First-principles data

Formula & Space group & Theory & Result \\
\hline
BSc$_3$Tl & #221 & GGA-PBE & cell volume V 103.1 Å³; number of formula units Z 1; volume per atom 20.62 Å³ \\
Pb4PBiO & I4mm & r²SCAN & cell volume V 390.0 Å³; number of atoms in the cell 14; volume per atom 27.85 Å³ \\
CsNp$_3$Rb$_2$S$_8$ & #160 & r2SCAN+rVV10 & cell volume V (hexagonal axes, Z = 3) 1390 Å³ \\
AgAsBa & #187 & optB88-vdW & cell volume V 84.45 Å³; number of atoms in the cell 3 \\
Co$_3$CrKS$_5$ & #160 & r²SCAN & cell volume V (hexagonal axes) 567.9 Å³; number of atoms in the cell 30 \\
AgCuZnAlSe4 & I-4 & r2SCAN+rVV10 & cell volume V (Z = 2) 363.0 Å³; volume per atom 22.69 Å³ \\
Hg$_4$SSe$_3$ & #215 & SevenNet-0 (machine-learned potential) & cell volume V (8 atoms) 239.0 Å³ \\
AlCoPtZr & #216 & GGA-PBEsol & cell volume V 243.5 Å³; number of atoms in the cell 16; volume per atom 15.22 Å³ \\
Ir₂BiSbP₂ & P2₁, #4 & BEEF-vdW & cell volume V (Z = 2) 238.4 Å³; volume per atom 19.87 Å³ \\
AsCr$_2$P & #51 & r²SCAN & cell volume V (8 atoms) 124.7 Å³ \\
magnesium chromate(VI) (MgCrO$_4$) & #152 & GGA-PBE & cell volume V 351.2 Å³; number of atoms in the cell 18 \\
BIn$_4$ & #65 & r²SCAN & cell volume V 2712 Å³; number of atoms in the cell 120 \\